We ran r2SCAN on InN4PZn2 (space group Pmn2_1, No. 31) (temp. 600 K) and found that its phononic part of the thermal conductivity for heat flow along the crystallographic a axis is 14 W m⁻¹ K⁻¹, its lattice contribution to the b-axis thermal conductivity is 10 W m⁻¹ K⁻¹ and its c-axis lattice thermal conductivity is 13 W m⁻¹ K⁻¹.